Computed values

Within r²SCAN, Ir5Pd in Cmmm, No. 65 is found to have a lightness (L*) of 90, an a* value of 1, a b* (CIELAB color) of 1 and a chroma C* of 2. PdPO4·H2O in C2/c, No. 15 was studied in r²SCAN, where its mean combined spin moment of each Pd atom and the polarization it induces equals 1 Bohr magnetons. Sb on Ge's site in Al2Ge2O7 in C2/c was studied in r2SCAN with HSE06 band edges, where its number of unpaired electrons in the +1 charge state equals 0.00, its number of unpaired electrons in the 0 charge state equals 1 and its number of unpaired electrons in the -1 charge state equals 0.00. Within r²SCAN, SrMgIr2Si in P4/nmm, No. 129 is found to have an Eliashberg coupling constant λ of 0.14, a percentage of the electron-phonon coupling constant λ from the three lowest branches of 22 %, a critical temperature for superconductivity of 0.00 K, an anisotropic Tc of 0.00 K, a phonon-enhanced Sommerfeld coefficient of 2.9 mJ/(K² mol of formula units) and a D(EF) including both spins of 0.22 per eV per atom.